crystal & symmetry & method & remark & result \\
\hline
Hg$_{8}$Cd$_{7}$IrTe$_{8}$Se$_{8}$ & P1, #1 & r2SCAN+rVV10 & - & volume of the unit cell 984.3 Å³; number of formula units Z 1 \\
Ti-Ta-Ru compound TiTaRu$_{2}$ & Fm$\bar{3}$m, #225 & PET-OMat-S (machine-learned potential) & - & volume of the unit cell 244.6 Å³; number of atoms in the cell 16 \\
Cs$_{3}$SbAsBr$_{9}$ & P3m1, #156 & PBE & - & volume of the unit cell 547.5 Å³; number of atoms in the cell 14 \\
Ba2MnRhO6 & Fm-3m & r2SCAN+U & - & volume of the unit cell 510.0 Å³; number of atoms in the cell 40 \\
Ag$_{2}$InGaO$_{4}$ (silver indium gallium oxide) & P$\bar{3}$m1, #164 & r2SCAN & - & volume of the unit cell 106.6 Å³; number of atoms in the cell 8 \\
tetragonal Cs2PtCl4 & P4/mmm, no. 123 & PBE & - & volume of the unit cell 278.2 Å³; number of atoms in the cell 7 \\
Ca$_{4}$CdS$_{5}$ (calcium cadmium sulfide) & R3m, #160 & HSE06 & - & volume of the unit cell (hexagonal axes, Z = 3) 899.1 Å³; volume per atom 29.97 Å³ \\
tetragonal Au4 Pd4 Sm1 & I4/mmm, tetragonal & r2SCAN & - & volume of the unit cell 311.9 Å³; number of atoms in the cell 18 \\
SrCuO2 & P6/mmm & r2SCAN+U & - & volume of the unit cell (Z = 3) 192.4 Å³ \\
Y$_{2}$RhSb (yttrium rhodium antimonide) & Pnma, #62 & r2SCAN & - & volume of the unit cell (16 atoms) 409.0 Å³ \\
Ni-Au-Sn compound Ni$_{2}$AuSn & Amm2, #38 & PBEsol & - & volume of the unit cell (Z = 4) 232.1 Å³ \\
Lu$_{2}$NiGeO$_{6}$ & R$\bar{3}$, #148 & r2SCAN+U & - & volume of the unit cell (hexagonal axes) 325.2 Å³; number of atoms in the cell 30 \\
Rb$_{2}$AgCl (rubidium silver chloride) & Cmcm, #63 & GAM & - & volume of the unit cell (Z = 4) 659.9 Å³ \\
TaNbCo4Al6 & I4/mmm & r2SCAN & - & volume of the unit cell 311.8 Å³; number of formula units Z 2 \\
In$_{3}$Al$_{3}$AsP$_{2}$Bi$_{3}$ & Cm, #8 & r2SCAN+rVV10 & - & volume of the unit cell (Z = 2) 693.2 Å³ \\
MgAl2GeSb4 & I-42m & r2SCAN+rVV10 & - & volume of the unit cell 481.0 Å³; number of atoms in the cell 16 \\
VSnS$_{4}$ (vanadium tin sulfide) & P3m1, #156 & MACE-MPA-0+D3(BJ) (machine-learned potential) & - & volume of the unit cell (6 atoms) 118.0 Å³ \\
Ag-Cu-Sn compound AgCuSn$_{2}$ & P4mm, #99 & rev-vdW-DF2 & doubtful & volume of the unit cell (Z = 1) 82.13 Å³; volume per atom 20.53 Å³ \\
Pt-Au compound Pt$_{4}$Au & C2/m, #12 & r2SCAN & - & volume of the unit cell (Z = 2) 156.9 Å³; volume per atom 15.69 Å³ \\
beta-Pd$_{3}$Mg & Pm$\bar{3}$m, #221 & PBE & - & volume of the unit cell 62.47 Å³; number of atoms in the cell 4 \\
scheelite-type hafnium germanate & - & r2SCAN & - & volume of the unit cell (Z = 4) 247.9 Å³ \\
rhombohedral Al7 Au3 Dy1 & R-3c, rhombohedral & r2SCAN & - & volume of the unit cell (hexagonal axes, 66 atoms) 1175 Å³ \\
YAl$_{5}$N$_{6}$ (yttrium aluminum nitride) & P2/m, #10 & r2SCAN & - & volume of the unit cell 112.4 Å³; number of atoms in the cell 12 \\
CsCl-type ruthenium monosilicide & Pm$\bar{3}$m, #221 & SevenNet-0 (machine-learned potential) & - & volume of the unit cell 25.41 Å³; number of formula units Z 1; volume per atom 12.71 Å³ \\
LiLa$_{2}$DyS$_{5}$ (lithium lanthanum dysprosium sulfide) & Cmc2$_{1}$, #36 & PBE & - & volume of the unit cell (36 atoms) 810.4 Å³ \\
Pb6S5Te & C2/m & HSE06 & - & volume of the unit cell 670.0 Å³; number of atoms in the cell 24; volume per atom 27.91 Å³ \\
mercury(II) oxide (HgO) & P3$_{1}$21, #152 & HSE06 & - & volume of the unit cell (6 atoms) 108.8 Å³ \\
hcp Ru & P63/mmc & GFN1-xTB (tight binding) & - & volume of the unit cell 28.14 Å³; number of atoms in the cell 2 \\
zinc-blende gallium nitride & - & PET-OMAD-S (machine-learned potential) & - & volume of the unit cell (8 atoms) 91.07 Å³ \\
V-Fe-Pt-Pd compound VFePtPd & I$\bar{4}$m2, #119 & r2SCAN & doubtful & volume of the unit cell (Z = 2) 112.6 Å³; volume per atom 14.07 Å³ \\
RbKAuAs & P21/m & r2SCAN & - & volume of the unit cell 249.9 Å³; number of formula units Z 2; volume per atom 31.24 Å³ \\
zinc-blende cadmium telluride & F$\bar{4}$3m, #216 & PBE+D3 & - & volume of the unit cell (8 atoms) 280.1 Å³ \\